Simulation summary

Compound	Space group	System	Method	Remark	Substitution energy E_sub [eV]
Sn2GeSi3N8	R3m	Bi dopant on a Sn site (4-fold site), 1 in 4	MACE-MPA-0 (machine-learned potential)	-	2.24
WZr2Ge2	P4/mbm	Nb dopant on a Zr site, 1 in 12	r2SCAN+SOC	doubtful: it includes the strain energy of another functional's geometry	1.06
Co4PdSe8	I-4m2	Zn substituting for Co, 1 in 8	DFT-r2SCAN	-	0.49
BaSrTa2O7	Immm	F substituting for O (site 4 of 5), 1 in 28	MS1	doubtful: it includes the strain energy of another functional's geometry	0.62
Zn12Ag3Ti	P4/mmm	Au dopant on an Ag site (site 1 of 2), 1 in 6	DFT-HSE06	-	-0.47
W3HfN2	P4mm	F dopant on a N site (next to 4 Hf and 2 W), 1 in 8	vdW-DF	doubtful: it includes the strain energy of another functional's geometry	0.86
Cu4IrHf	F-43m	Co dopant on an Ir site, 1 in 4	DFT (LDA)	-	1.27
PdPt2Si4	R-3m	Au dopant on a Pt site, 1 in 8	DFT-HSE06	doubtful: it includes the strain energy of another functional's geometry	2.16
MoTiHf2N2	Amm2	B dopant on a N site (next to 4 Hf, 1 Mo and 1 Ti), 1 in 8	SevenNet-0 (machine-learned potential)	-	2.30
beta′-Mg9Si5	-	Ni dopant on a Si site (site 2 of 3), 1 in 10	SevenNet-l3i5 (machine-learned potential)	-	-0.40
Sc2Se	P63/mmc	Cl substituting for Se, 1 in 8	rVV10	doubtful: it includes the strain energy of another functional's geometry	-0.30
Ta3S4	P63/m	Se dopant on a S site (6-fold site), 1 in 16	GAM	-	0.87
Zn2Co2Ir2TiZr	P-4m2	Ta dopant on a Zr site, 1 in 4	DFT-PBEsol	-	0.31
Sn4Zn3CuBa2	C222	Ge dopant on a Sn site (site 1 of 3), 1 in 12	DFT-HSE06	-	0.30
LaPd2Ga	R-3m	Zn substituting for Ga, 1 in 8	MACE-MPA-0 (machine-learned potential)	-	0.34
Ag2TeI6	-	Bi dopant on a Te site in a sheet, 1 in 4	PBEsol+D3	-	-1.02
4H-ZnS	P63mc	C substituting for S (site 1 of 2), 1 in 16	DFT-r2SCAN	-	6.35
Ga6P4AsSb	Pm	S dopant on an As site, 1 in 4	PET-OMat-S (machine-learned potential)	-	-0.38
IrSc3O	Cmcm	Se dopant on an O site, 1 in 6	DFT-PBEsol	-	4.52
Pd5La3Si	C2/m	Ag dopant on a Pd site (12-fold site), 1 in 20	MS-B86bl	doubtful: it includes the strain energy of another functional's geometry	0.94
HgCd4SeTe4	P1	Cu dopant on a Cd site (site 4 of 4), 1 in 12	DFT-HSE06	-	1.36
Cr3Si-type Mo3Si	-	La dopant on a Mo site, 1 in 24	DFT-PBEsol	-	3.46
SrO6Br2	Cc	S dopant on an O site (site 6 of 6), 1 in 24	DFT-HSE06	doubtful: it includes the strain energy of another functional's geometry	2.06
Al2Ta4CN	P-3m1	P dopant on a N site, 1 in 4	WC	doubtful: it includes the strain energy of another functional's geometry	3.25